{"formula": "Ta₄Si₂CN", "sg": "P3̄m1", "xc": "DFT (LDA)", "unit cell volume (Z = 1) [Å³]": 106.2, "volume per atom [Å³]": 13.27}
{"formula": "WTaMo4", "sg": "Cmmm", "xc": "DFT (LDA)", "unit cell volume [Å³]": 185.5, "number of formula units Z": 2}
{"formula": "InSnBi", "sg": "F4̄3m", "xc": "DFT (r2SCAN)", "volume of the conventional unit cell (12 atoms) [Å³]": 405.9}
{"formula": "CuAsSe", "sg": "Cmc21", "xc": "r²SCAN+rVV10", "conventional cell volume [Å³]": 507.4, "number of formula units Z": 8, "volume per atom [Å³]": 21.14}
{"formula": "Cu2MnTe2", "sg": "R-3m", "xc": "HSE06+D3", "unit-cell volume (hexagonal axes) [Å³]": 307.8, "number of formula units Z": 3, "volume per atom [Å³]": 20.52}
{"formula": "zinc-blende GaP", "sg": "F4̄3m", "xc": "DFT (LDA)", "unit-cell volume [Å³]": 156.4, "number of formula units Z": 4}
{"formula": "La₃N₄H₃", "sg": "Fm3̄m", "xc": "DFT (r2SCAN)", "cell volume V (80 atoms) [Å³]": 1179}
{"formula": "ZrPd₅", "sg": "Cmmm", "xc": "EAM (force field)", "unit cell volume [Å³]": 195.3, "number of formula units Z": 2}
{"formula": "Ge₂Si", "sg": "I4̄m2", "xc": "DFT (PBEsol)", "conventional cell volume [Å³]": 260.8, "number of atoms in the cell": 12}
{"formula": "Rb2PbSb2", "sg": "Ibam", "xc": "SevenNet-0+D3(BJ) (machine-learned potential)", "unit cell volume [Å³]": 868.3, "number of atoms in the cell": 20}
{"formula": "Ca₂Au₂Cd₃", "sg": "C2/m", "xc": "DFT (PBEsol)", "volume of the unit cell (Z = 2) [Å³]": 316.7, "volume per atom [Å³]": 22.62}
{"formula": "AgZr₂Al", "sg": "P4/mmm", "xc": "DFT (LDA)", "unit cell volume [Å³]": 72.96, "number of formula units Z": 1}